DFT results

Q: What does bond-order (force field) give for zinc-blende CdSe?
A: The volume of the conventional unit cell is 220.8 Å³ and the number of formula units Z is 4.

Task: estimate the mBEEF result for Lu₂VAsO₈ (I4̄m2).
Answer: unit cell volume (24 atoms) 307.0 Å³